DFT results

compound; symmetry; theory; magnetic moment per formula unit [μB]
Ni₂CoLi; Fm-3m; r²SCAN; 3.13